Crystal  Symmetry  Theory  Result
La11Rh4Ag9  Cmmm  r2SCAN  mean Bader charge (La) 1.32 e; mean Bader charge (Rh) -1.32 e; mean Bader charge (Ag) -1.02 e
ordered Ba<sub>1.5</sub>Sr<sub>0.5</sub>Ag  C2/m, no. 12  r2SCAN  mean Bader charge (Ba) 0.68 e; mean Bader charge (Sr) 0.69 e; mean Bader charge (Ag) -1.36 e
K<sub>2</sub>TlAl<sub>3</sub>F<sub>12</sub>  R-3m, no. 166  r2SCAN  mean Bader charge (K) 0.93 e; mean Bader charge (Tl) 0.89 e; mean Bader charge (Al) 2.64 e; mean Bader charge (F) -0.89 e
Cs<sub>2</sub>TlF<sub>5</sub>  C2/m, no. 12  r2SCAN  mean Bader charge (Cs) 0.93 e; mean Bader charge (Tl) 1.90 e; mean Bader charge (F) -0.75 e
Nd4Ge3S12  R3c  r2SCAN  mean Bader charge (Nd) 2.01 e; mean Bader charge (Ge) 1.44 e; mean Bader charge (S) -1.03 e
NaAgCrCl6  C2  r²SCAN+U  mean Bader charge (Na) 0.90 e; mean Bader charge (Ag) 0.86 e; mean Bader charge (Cr) 1.68 e; mean Bader charge (Cl) -0.57 e
Cu<sub>3</sub>CdTi<sub>4</sub>O<sub>12</sub>  Im-3, no. 204  r²SCAN+U  mean Bader charge (Cu) 1.23 e; mean Bader charge (Cd) 1.38 e; mean Bader charge (Ti) 2.41 e; mean Bader charge (O) -1.22 e
columbite-type nickel(II) metavanadate  -  r²SCAN+U  mean Bader charge (Ni) 1.44 e; mean Bader charge (V) 2.36 e; mean Bader charge (O) -1.03 e